Simulation summary

Calculations on Mg3Ru2PtSn3 in P-62m with DFT-r2SCAN yield an interband ε2 (3 eV) of 13 and an interband ε2 (5 eV) of 11.

Calculations on CoGaAl2 in Cmcm with DFT-r2SCAN yield an interband ε2 (0.5 eV) of 44, an interband ε2 (0.75 eV) of 46, an interband ε2 (1 eV) of 31, an interband ε2 (1.25 eV) of 35, an interband ε2 (1.5 eV) of 29 and an interband ε2 (2 eV) of 26.

Calculations on Zr2TaC2 in C2/c with DFT-r2SCAN yield an interband ε2 (3 eV) of 12 and an interband ε2 (5 eV) of 10.

With DFT-r2SCAN, we obtain for Ba2Mg6AgAl in R-3m an interband ε2 (3 eV) of 7.4 and an interband ε2 (5 eV) of 2.0.

With DFT-r2SCAN, we obtain for Sr3Zn4In2 in C2/m an interband ε2 (0.5 eV) of 66, an interband ε2 (0.75 eV) of 36, an interband ε2 (1 eV) of 29, an interband ε2 (1.25 eV) of 29, an interband ε2 (1.5 eV) of 26 and an interband ε2 (2 eV) of 12.

Calculations on BaAuZnGa2 in I-4m2 with DFT-r2SCAN yield an interband ε2 (3 eV) of 9.4 and an interband ε2 (5 eV) of 6.0.

Calculations on Sc2RuAu in P4/mmm with DFT-r2SCAN yield an interband ε2 (3 eV) of 14 and an interband ε2 (5 eV) of 8.5.

Calculations on BaZnSb2 in Pnma with r2SCAN+rVV10 yield an interband ε2 (3 eV) of 19 and an interband ε2 (5 eV) of 8.9.

Calculations on CaAg2Sn3 in Immm with DFT-r2SCAN yield an interband ε2 (3 eV) of 11 and an interband ε2 (5 eV) of 4.5.

Calculations on Ba2LaFe2O7 in I4/mmm with r2SCAN+U yield an interband ε2 (0.5 eV) of 2.1, an interband ε2 (0.75 eV) of 4.7, an interband ε2 (1 eV) of 4.0, an interband ε2 (1.25 eV) of 4.1, an interband ε2 (1.5 eV) of 2.4 and an interband ε2 (2 eV) of 1.2.

With DFT-r2SCAN, we obtain for CaNiRuB2 in I-4m2 an interband ε2 (0.5 eV) of 18, an interband ε2 (0.75 eV) of 32, an interband ε2 (1 eV) of 43, an interband ε2 (1.25 eV) of 26, an interband ε2 (1.5 eV) of 24 and an interband ε2 (2 eV) of 14.

With DFT-r2SCAN, we obtain for Sc5IrPt2 in Pbam an interband ε2 (0.5 eV) of 58, an interband ε2 (0.75 eV) of 39, an interband ε2 (1 eV) of 30, an interband ε2 (1.25 eV) of 28, an interband ε2 (1.5 eV) of 26 and an interband ε2 (2 eV) of 17.

Calculations on RhHg2 in P4/mmm with DFT-r2SCAN yield an interband ε2 (0.5 eV) of 73, an interband ε2 (0.75 eV) of 27, an interband ε2 (1 eV) of 12, an interband ε2 (1.25 eV) of 8.8, an interband ε2 (1.5 eV) of 8.3 and an interband ε2 (2 eV) of 6.7.

With DFT-r2SCAN, we obtain for ruthenium diboride in Pmmn an interband ε2 (0.5 eV) of 7.4, an interband ε2 (0.75 eV) of 13, an interband ε2 (1 eV) of 18, an interband ε2 (1.25 eV) of 19, an interband ε2 (1.5 eV) of 23 and an interband ε2 (2 eV) of 18.

Calculations on SrRhP in P2_13 with DFT-r2SCAN yield an interband ε2 (3 eV) of 11 and an interband ε2 (5 eV) of 5.9.

With DFT-r2SCAN, we obtain for La5Mg3 in P4/mmm an interband ε2 (3 eV) of 9.1 and an interband ε2 (5 eV) of 3.4.

Calculations on Au4InBi in Cmcm with DFT-r2SCAN yield an interband ε2 (3 eV) of 10 and an interband ε2 (5 eV) of 5.2.

With DFT-r2SCAN, we obtain for Fe15Pd in Pm-3m an interband ε2 (3 eV) of 15 and an interband ε2 (5 eV) of 5.5.

With DFT-r2SCAN, we obtain for Ag4Zn8Ge in Pmm2 an interband ε2 (3 eV) of 9.9 and an interband ε2 (5 eV) of 3.1.

Calculations on Y3Zr7Ir4 in C2/m with DFT-r2SCAN yield an interband ε2 (0.5 eV) of 75, an interband ε2 (0.75 eV) of 48, an interband ε2 (1 eV) of 37, an interband ε2 (1.25 eV) of 28, an interband ε2 (1.5 eV) of 23 and an interband ε2 (2 eV) of 19.

Calculations on YGeS in I4/mmm with DFT-r2SCAN yield an interband ε2 (3 eV) of 8.5 and an interband ε2 (5 eV) of 6.7.

With DFT-r2SCAN, we obtain for Hf6Zn5Ga in Immm an interband ε2 (0.5 eV) of 31, an interband ε2 (0.75 eV) of 28, an interband ε2 (1 eV) of 23, an interband ε2 (1.25 eV) of 22, an interband ε2 (1.5 eV) of 27 and an interband ε2 (2 eV) of 28.

Calculations on Sr4YSe5 in I4/m with r2SCAN+rVV10 yield an interband ε2 (3 eV) of 0.18 and an interband ε2 (5 eV) of 5.7.

With DFT-r2SCAN, we obtain for MgRh2Ga2 in P4/mbm an interband ε2 (0.5 eV) of 47, an interband ε2 (0.75 eV) of 28, an interband ε2 (1 eV) of 22, an interband ε2 (1.25 eV) of 20, an interband ε2 (1.5 eV) of 17 and an interband ε2 (2 eV) of 14.

With DFT-r2SCAN, we obtain for Sr2Pt3ZnSi4 in P-4m2 an interband ε2 (3 eV) of 8.0 and an interband ε2 (5 eV) of 7.3.

Calculations on Sr6Rh2Pt in P-31m with DFT-r2SCAN yield an interband ε2 (3 eV) of 6.5 and an interband ε2 (5 eV) of 2.5.

Calculations on Cu2In2Sn in C2/c with DFT-r2SCAN yield an interband ε2 (0.5 eV) of 127, an interband ε2 (0.75 eV) of 86, an interband ε2 (1 eV) of 70, an interband ε2 (1.25 eV) of 59, an interband ε2 (1.5 eV) of 47 and an interband ε2 (2 eV) of 27.

Calculations on Hf3RuN in Cmcm with DFT-r2SCAN yield an interband ε2 (3 eV) of 15 and an interband ε2 (5 eV) of 9.0.

Calculations on V5Mo4Co in P4/mmm with DFT-r2SCAN yield an interband ε2 (0.5 eV) of 123, an interband ε2 (0.75 eV) of 57, an interband ε2 (1 eV) of 54, an interband ε2 (1.25 eV) of 41, an interband ε2 (1.5 eV) of 31 and an interband ε2 (2 eV) of 28.

Calculations on Zr2GeSb in R-3m with DFT-r2SCAN yield an interband ε2 (0.5 eV) of 9.9, an interband ε2 (0.75 eV) of 10, an interband ε2 (1 eV) of 12, an interband ε2 (1.25 eV) of 13, an interband ε2 (1.5 eV) of 18 and an interband ε2 (2 eV) of 22.

With DFT-r2SCAN, we obtain for Zr6NiSn2 in P-62m an interband ε2 (0.5 eV) of 51, an interband ε2 (0.75 eV) of 29, an interband ε2 (1 eV) of 22, an interband ε2 (1.25 eV) of 29, an interband ε2 (1.5 eV) of 28 and an interband ε2 (2 eV) of 17.

With DFT-r2SCAN, we obtain for Mg8Ir4B in Fd-3m an interband ε2 (0.5 eV) of 60, an interband ε2 (0.75 eV) of 43, an interband ε2 (1 eV) of 33, an interband ε2 (1.25 eV) of 24, an interband ε2 (1.5 eV) of 21 and an interband ε2 (2 eV) of 24.